First-principles data

PuIF (P4/nmm) / r2SCAN+rVV10 / per-atom electron population of the occupied Pu(6d) states 1.1 / centre of gravity of the occupied Pu 6d states with respect to the Fermi energy -6.01 eV / per-atom electron population of the occupied Pu(5f) states 5.9 / centre of gravity of the occupied Pu 5f states with respect to the Fermi energy -0.45 eV / per-atom electron population of the occupied I(5p) states 5.1 / centre of gravity of the occupied I 5p states with respect to the Fermi energy -5.17 eV
RhNiTi2Al4 (#44) / DFT-HSE06 / DOS within ~0.4 eV of E_F 0.427 states/eV per atom
Ba3PbZr2O9 (#164) / DFT-r2SCAN / electron effective mass for density of states calculations 1.1 m₀ / effective density of states in the conduction band at room temperature 2.9e+19 per cm³ / energy separation to the next conduction band 1.79 eV / effective mass of holes 2.1 m₀ / hole DOS effective mass 6.8 m₀ / effective density of states for holes at room temperature 4.5e+20 per cm³
WMoTe4 (#187) / DFT-r2SCAN / bulk modulus K 28 GPa
Ag3CuO2 (#166) / DFT-HSE06 / computed electronic band gap 1.27 eV
(10-10)-oriented Ti2GeC MAX phase surface, slab: large / DFT-r2SCAN / meta-GGA (r2SCAN) adsorption energy for *H 0.07 eV / OH adsorption energy (r2SCAN) -1.119 eV / ΔE(H*) − ΔE(OH*) computed with r2SCAN 1.19 eV
GaN(0001) contacted by NbGe2 / DFT-r2SCAN / interface energy E_int 2.00 J/m2
KLi2TlF6 (#146) / DFT-r2SCAN / volume per atom 12.7 Å³ per atom